Calculated properties

We ran DFT-r2SCAN on Na$_2$Cu(SO$_4$)$_2$·6H$_2$O [No. 14] and found that its distance to the next valence band of its spin is 0.00 eV and its distance to the valence top of the other spin is 0.65 eV.